{"compound": "Lu2ZnSb", "space_group": "Amm2", "method": "PBEsol", "volume [Å³ per atom]": 23}
{"compound": "CuZnMo2O8", "space_group": "P1", "method": "r2SCAN+U", "volume [Å³ per atom]": 14}